DFT results

| Formula | Method | Hole barrier from the film into the substrate [eV] | Electron barrier from the substrate into the film [eV] |
|---|---|---|---|
| Pca21 HfO2(100) on P-1 CaGe2O5(100) | r²SCAN+rVV10 with HSE06 band edges | 0.14 | 1.51 |